First-principles data

Calculations on C₈H₁₀N₂O₄ [P-1] with r2SCAN+rVV10 shifted to the HSE06 gap yield an energy at which direct absorption first reaches 1 per micrometre of 4.58 eV, a calculated optical absorption onset relative to Eg of 0.21 eV, an energy at which direct absorption first reaches 10 per micrometre of 4.88 eV, an α_direct at λ = 589 nm of 0.00 per μm and a η_max of an ideal 0.5 μm thick solar cell (direct transitions only) of 0.0 %. With r2SCAN+rVV10 with HSE06 band edges, we obtain for a lanthanum atom occupying a strontium lattice site in SrTe₂F₁₀ [C2/c] a zero-phonon transition energy for hole capture by the q = -1 defect of 4.35 eV, a Franck-Condon shift dFC for capture of a hole by a center of charge -1 of 1.33 eV, an average phonon energy for hole capture in charge state -1 of 42 meV, a lower bound on the electron–phonon coupling strength (Huang–Rhys S) for hole capture at defect charge -1 of 31.6, a classical nonradiative hole-trapping barrier (defect charge -1 before capture) of 1.71 eV and an emission peak energy for radiative hole capture in charge state -1 of 3.02 eV.